Simulation summary

Formula, Space group, Method, Effective LO phonon energy ħω_LO [meV]
Ba₂Ca₂P₂O, "I4/mmm, #139", r2SCAN+rVV10 and r2SCAN, 36
ZrNF (zirconium nitride fluoride), "R3̄m, #166", r²SCAN, 68
KGaH4, Pnma, r²SCAN, 38
Ba₃CaSb₂O₉, "P3̄m1, #164", r²SCAN, 54